Calculated properties

DFT (r2SCAN) predicts that β-trilithium vanadate has an average electron effective mass of 18.00 m_e.